r2SCAN run on Y3PdPtAgIn3 (space group P-6) finished: colour CIELAB (L*) = 78, colour CIELAB (a*) = 0.00, colour CIELAB (b*) = 6, colour CIELAB (C*) = 6